FeTaN2 (space group P63/mmc), double counting: fixed, bands: pbesol, kelvin: 600 / PBEsol+DMFT at 600 K with a fixed double counting / sensitivity of the electrical resistivity to a factor-of-ten decrease in the assumed scattering rate 19 % / DMFT-calculated S²/ρ in the PM phase at 600 K 0.3 μW/(cm K²) / electronic thermal conductivity κe in the paramagnetic state at 600 K from DMFT 8.0 W/mK
Fe₂H₁₃Mn₅ (space group R3, no. 146), double counting: fixed, bands: r2scan, kelvin: 600 / r²SCAN+DMFT at 600 K with a fixed double counting / sensitivity of the electrical resistivity to a factor-of-ten decrease in the assumed scattering rate 0.00 % / DMFT-calculated S²/ρ in the PM phase at 600 K 14.1 μW/(cm K²) / electronic thermal conductivity κe in the paramagnetic state at 600 K from DMFT 1.3 W/mK
O₆RbRu₂ (space group Fd3̄m, no. 227), double counting: following, bands: r2scan, kelvin: 600 / r²SCAN+DMFT at 600 K / sensitivity of the electrical resistivity to a factor-of-ten decrease in the assumed scattering rate 44 % / electronic thermal conductivity κe in the paramagnetic state at 600 K from DMFT 7.5 W/mK